Calculations on tetragonal BiIn3Te4 (#139) with the Boltzmann equation for a metal (r2SCAN, scaled by Ziman's formula, with PBEsol's spin-orbit correction) yield a phonon contribution to the electrical resistivity at 77 K (Ziman formula) of 17.02 uOhm cm.